We ran r2SCAN on BaMgPt2Si2 (P-3m1, #164) and found that its magnitude of the Mg quadrupole coupling constant is 4.53 MHz, its Mg NQR frequency ν_NQR (highest line) is 1.36 MHz, its principal EFG component Vzz at the Si site is 3.32 ×10²¹ V/m² and its EFG asymmetry (Si) is 0.00. When Cs2KLaBr6 (P21/c, #14) is calculated with r2SCAN+rVV10, the magnitude of the K quadrupole coupling constant is 0.684 MHz, the K NQR frequency ν_NQR (highest line) is 0.358 MHz, the principal EFG component Vzz at the La site is 1.69 ×10²¹ V/m², the EFG asymmetry (La) is 0.46, the magnitude of the La quadrupole coupling constant is 8.42 MHz and the La NQR frequency ν_NQR (highest line) is 1.77 MHz. We ran r2SCAN on La2NbIr4Si3 (P-4m2, #115) and found that its magnitude of the Nb quadrupole coupling constant is 41.6 MHz and its Nb NQR frequency ν_NQR (highest line) is 6.93 MHz. When Mn2PdN (R-3m) is calculated with r2SCAN, the magnitude of the N quadrupole coupling constant is 0.531 MHz and the N NQR frequency ν_NQR (highest line) is 0.514 MHz. When HfTiS4 (P2/m) is calculated with r2SCAN+rVV10, the magnitude of the Ti quadrupole coupling constant is 7.62 MHz and the Ti NQR frequency ν_NQR (highest line) is 1.63 MHz. We ran r2SCAN on Ba2Zn(BO3)2 (R-3m, #166) and found that its magnitude of the Zn quadrupole coupling constant is 1.98 MHz, its Zn NQR frequency ν_NQR (highest line) is 0.594 MHz, its principal EFG component Vzz at the B site is 2.60 ×10²¹ V/m², its EFG asymmetry (B) is 0.00, its magnitude of the B quadrupole coupling constant is 2.55 MHz and its B NQR frequency ν_NQR (highest line) is 1.28 MHz. When CsCeMo2O8 (P-3m1, #164) is calculated with r2SCAN+U, the magnitude of the Mo quadrupole coupling constant is 0.305 MHz and the Mo NQR frequency ν_NQR (highest line) is 0.092 MHz. We ran r2SCAN on Nb2MnAl3 (P63/mmc, #194) and found that its magnitude of the Mn quadrupole coupling constant is 13.6 MHz, its Mn NQR frequency ν_NQR (highest line) is 4.06 MHz, its principal EFG component Vzz at the Al site is -1.27 ×10²¹ V/m², its EFG asymmetry (Al) is 0.34, its magnitude of the Al quadrupole coupling constant is 4.51 MHz and its Al NQR frequency ν_NQR (highest line) is 1.32 MHz.